DFT results

hexagonal Ni5Si3 (P63/mcm) by PBEsol+DMFT at 600 K with a fixed double counting => relative DMFT spectral weight of the magnetic ions at the poorer gap edge (taken as 0 for no gap or a gap set by a wide band) 0.00 %
TiCrGe (I4/mmm) by PBEsol+DMFT at 600 K with a fixed double counting => relative DMFT spectral weight of the magnetic ions at the poorer gap edge (taken as 0 for no gap or a gap set by a wide band) 0.00 %
hexagonal LuFe4B (P6/mmm) by PBEsol+DMFT at 600 K with a fixed double counting => relative DMFT spectral weight of the magnetic ions at the poorer gap edge (taken as 0 for no gap or a gap set by a wide band) 0.00 %, DMFT lasting moment m averaged over the Fe sites 1.23 μ_B
BaMn2O4 (Pbcn), double counting: following, bands: pbesol, kelvin: 600 by PBEsol+DMFT at 600 K => relative DMFT spectral weight of the magnetic ions at the poorer gap edge (taken as 0 for no gap or a gap set by a wide band) 61 %
orthorhombic CuNi3O6 (Cmmm) by PBEsol+DMFT at 600 K => relative DMFT spectral weight of the magnetic ions at the poorer gap edge (taken as 0 for no gap or a gap set by a wide band) 0.00 %
orthorhombic CaNbO3 by r2SCAN+DMFT at 600 K => relative DMFT spectral weight of the magnetic ions at the poorer gap edge (taken as 0 for no gap or a gap set by a wide band) 0.00 %
cubic Fe3Ir13 (Im-3m), double counting: fixed, bands: r2scan, kelvin: 600 by r2SCAN+DMFT at 600 K with a fixed double counting => relative DMFT spectral weight of the magnetic ions at the poorer gap edge (taken as 0 for no gap or a gap set by a wide band) 0.00 %
CoPdAs (P-62m) by PBEsol+DMFT at 600 K with a fixed double counting => relative DMFT spectral weight of the magnetic ions at the poorer gap edge (taken as 0 for no gap or a gap set by a wide band) 0.00 %
Mn7F16 (R-3), double counting: fixed, bands: pbesol, kelvin: 600 by PBEsol+DMFT at 600 K with a fixed double counting => relative DMFT spectral weight of the magnetic ions at the poorer gap edge (taken as 0 for no gap or a gap set by a wide band) 2 %
trigonal Pt5Cu4 (P-3m1), double counting: fixed, bands: pbesol, kelvin: 600 by PBEsol+DMFT at 600 K with a fixed double counting => relative DMFT spectral weight of the magnetic ions at the poorer gap edge (taken as 0 for no gap or a gap set by a wide band) 0.00 %
tetragonal Li4ZnTi8V4N17 (I4/m), double counting: fixed, bands: r2scan, kelvin: 600 by r2SCAN+DMFT at 600 K with a fixed double counting => relative DMFT spectral weight of the magnetic ions at the poorer gap edge (taken as 0 for no gap or a gap set by a wide band) 0.00 %
orthorhombic VMn3 (Immm), double counting: fixed, bands: r2scan, kelvin: 600 by r2SCAN+DMFT at 600 K with a fixed double counting => relative DMFT spectral weight of the magnetic ions at the poorer gap edge (taken as 0 for no gap or a gap set by a wide band) 0.00 %
cubic Nb7Sb8Te6 (Im-3m), double counting: fixed, bands: pbesol, kelvin: 600 by PBEsol+DMFT at 600 K with a fixed double counting => relative DMFT spectral weight of the magnetic ions at the poorer gap edge (taken as 0 for no gap or a gap set by a wide band) 0.00 %
orthorhombic Hf2Mn4Ga3C3 (Cmcm), double counting: fixed, bands: r2scan, kelvin: 600 by r2SCAN+DMFT at 600 K with a fixed double counting => relative DMFT spectral weight of the magnetic ions at the poorer gap edge (taken as 0 for no gap or a gap set by a wide band) 0.00 %
rhombohedral Pt3Te2 (R32) by r2SCAN+DMFT at 600 K with a fixed double counting => relative DMFT spectral weight of the magnetic ions at the poorer gap edge (taken as 0 for no gap or a gap set by a wide band) 0.00 %
CuAl2-type FeSn2 by r2SCAN+DMFT at 600 K with a fixed double counting => relative DMFT spectral weight of the magnetic ions at the poorer gap edge (taken as 0 for no gap or a gap set by a wide band) 0.00 %
rhombohedral Ni2Pd3 (R-3m) by r2SCAN+DMFT at 600 K with a fixed double counting => relative DMFT spectral weight of the magnetic ions at the poorer gap edge (taken as 0 for no gap or a gap set by a wide band) 0.00 %
Co6Pd3C (P63/mmc), double counting: fixed, bands: r2scan, kelvin: 600 by r2SCAN+DMFT at 600 K with a fixed double counting => relative DMFT spectral weight of the magnetic ions at the poorer gap edge (taken as 0 for no gap or a gap set by a wide band) 0.00 %, DMFT lasting moment m averaged over the Co sites 0.99 μ_B
VPd2 (Pnma), double counting: fixed, bands: pbesol, kelvin: 600 by PBEsol+DMFT at 600 K with a fixed double counting => relative DMFT spectral weight of the magnetic ions at the poorer gap edge (taken as 0 for no gap or a gap set by a wide band) 0.00 %
hexagonal WCo3 (P-6m2) by PBEsol+DMFT at 600 K with a fixed double counting => relative DMFT spectral weight of the magnetic ions at the poorer gap edge (taken as 0 for no gap or a gap set by a wide band) 0.00 %
1T-VSe2 (P-3m1), double counting: fixed, bands: r2scan, kelvin: 600 by r2SCAN+DMFT at 600 K with a fixed double counting => relative DMFT spectral weight of the magnetic ions at the poorer gap edge (taken as 0 for no gap or a gap set by a wide band) 0.00 %
rhombohedral MgMn3CoNi3 (R-3m), double counting: fixed, kelvin: 600 by r2SCAN+DMFT at 600 K with a fixed double counting => relative DMFT spectral weight of the magnetic ions at the poorer gap edge (taken as 0 for no gap or a gap set by a wide band) 0.00 %
NiCu (P-6m2) by PBEsol+DMFT at 600 K with a fixed double counting => relative DMFT spectral weight of the magnetic ions at the poorer gap edge (taken as 0 for no gap or a gap set by a wide band) 0.00 %
orthorhombic YFe5B2 (Immm) by PBEsol+DMFT at 600 K with a fixed double counting => relative DMFT spectral weight of the magnetic ions at the poorer gap edge (taken as 0 for no gap or a gap set by a wide band) 0.00 %, DMFT lasting moment m averaged over the Fe sites 1.32 μ_B
Ru2FeAl (Fm-3m), double counting: fixed, kelvin: 600 by r2SCAN+DMFT at 600 K with a fixed double counting => relative DMFT spectral weight of the magnetic ions at the poorer gap edge (taken as 0 for no gap or a gap set by a wide band) 0.00 %
orthorhombic NiPd3Cu2 (Cmmm), double counting: fixed, bands: r2scan, kelvin: 600 by r2SCAN+DMFT at 600 K with a fixed double counting => relative DMFT spectral weight of the magnetic ions at the poorer gap edge (taken as 0 for no gap or a gap set by a wide band) 0.00 %
L12 TaCo3, double counting: fixed, bands: r2scan, kelvin: 600 by r2SCAN+DMFT at 600 K with a fixed double counting => relative DMFT spectral weight of the magnetic ions at the poorer gap edge (taken as 0 for no gap or a gap set by a wide band) 0.00 %
tetragonal Pd9Te (P4/nmm), double counting: fixed, bands: pbesol, kelvin: 600 by PBEsol+DMFT at 600 K with a fixed double counting => relative DMFT spectral weight of the magnetic ions at the poorer gap edge (taken as 0 for no gap or a gap set by a wide band) 0.00 %
L12-ordered CoNi3, double counting: fixed, bands: r2scan, kelvin: 600 by r2SCAN+DMFT at 600 K with a fixed double counting => relative DMFT spectral weight of the magnetic ions at the poorer gap edge (taken as 0 for no gap or a gap set by a wide band) 0.00 %
Nb4AlC3 MAX phase by PBEsol+DMFT at 600 K with a fixed double counting => relative DMFT spectral weight of the magnetic ions at the poorer gap edge (taken as 0 for no gap or a gap set by a wide band) 0.00 %
monoclinic GaV4O10 (C2/m), double counting: following, bands: r2scan, kelvin: 600 by r2SCAN+DMFT at 600 K => relative DMFT spectral weight of the magnetic ions at the poorer gap edge (taken as 0 for no gap or a gap set by a wide band) 0.00 %